Calculated properties

Formula	Symmetry	System	Functional	Result
In4AlN4Sb	R3m, #160	-	PET-OMat-S (machine-learned potential)	volume 18.3 Å³/atom
Al2Mo3O12	Pbcn	(010) surface, ending in 4 O over Mo and 2 Mo, from the bulk band edges	r²SCAN	surface electron affinity 6.03 eV
C12H12CoN4O4	C2/c, #15	-	r2SCAN+rVV10	electron density of states mass 22 m_e; effective density of conduction states at 300 K 2.6e+21 per cm³; distance to the next conduction band of its spin 0.57 eV; hole density of states mass 16 m_e; effective density of valence states at 300 K 1.6e+21 per cm³; distance to the next valence band of its spin 0.18 eV
ZrSn3SSe7	P1, #1	-	HSE06+D3(BJ)	calculated widest gap near the Fermi level 0.435 eV; calculated gap between filled and empty levels 0.435 eV
ZrGeTeSe3	Cmc21, #36	-	HSE	calculated band gap 0.96 eV
Zr2Co3Sn2	R3m	-	r²SCAN	states at Fermi level with spin-orbit coupling 0.62 per eV per atom
cubic barium zirconium oxide	Pm-3m, #221	-1% (110) biaxial strain	TM	mean electron mass 0.50 m_e
ordered Sr3BiSb0.5P0.5	P21/c, #14	-	r2SCAN+rVV10	quadrupole coupling size (Sb) 106 MHz; highest NQR line (Sb) 29.2 MHz; field gradient Vzz (P) 1.63 ×10²¹ V/m²; field gradient's asymmetry (P) 0.85
PbGe9Si2	P3m1	-	GGA-PBEsol	lowest optical phonon at the zone centre (negative if imaginary) 25.53 cm⁻¹
lithium lanthanum tantalum oxide LiLa2TaO6	P21/c, #14	-	r²SCAN	electron density of states mass 3.1 m_e; effective density of conduction states at 300 K 1.4e+20 per cm³; distance to the next conduction band 0.00 eV; hole mass 4.3 m_e; hole density of states mass 12 m_e; effective density of valence states at 300 K 1e+21 per cm³
cadmium manganese platinum oxide CdMnPtO6	P-31c, #163	-	r²SCAN	site moments (Mn) 2.41 μB; site moments (Pt) -0.44 μB; site moments (O) -0.18 μB
ScSe2I2	P-1	-	r2SCAN+rVV10	volume 33.9 Å³/atom